| compound | space group | functional | result |
|---|---|---|---|
| KLaPdO3 | C2/m | HSE | calculated E_g (direct) 2.57 eV |
| ScAlGaN3 | P3m1 | GGA-PBEsol | elastic Debye temperature θ_D 807.1 K |